DFT results

CaHfN₂ [No. 166] by HSE06 → theoretical energy band gap 1.46 eV
C₃H₅N₉O₄ [No. 11] by HSE06 → theoretical energy band gap 2.58 eV
Bi₅S₇ [No. 12] by r2SCAN+rVV10 → theoretical energy band gap 0.00 eV
marcasite RuP₂, on the r2SCAN structure by r2SCANh → theoretical energy band gap 1.07 eV [expt.: optical gap = 1.0 eV (ceramic, 298 K, approximate, sintered, diffuse reflectance)]
Ba₄Fe₃Se₁₀ [No. 14] by HSE06 → theoretical energy band gap 1.39 eV
ordered AgIn₀.₅Al₀.₅Se₂ [No. 82] by HSE06 → theoretical energy band gap 1.61 eV
SnSeTe [No. 62] by PBEsol+D3 → theoretical energy band gap 0.00 eV
C₄H₈N₄ [No. 14] by HSE06 → theoretical energy band gap 6.30 eV